Simulation summary

MnGaO3 (Ibca, #73) was studied in HSE, where its total spin moment per formula unit equals 0.00 μB.
Zr3RuIr2Sn3 (I-4m2) was studied in r²SCAN, where its magnetic moment equals 0.83 μB per formula unit.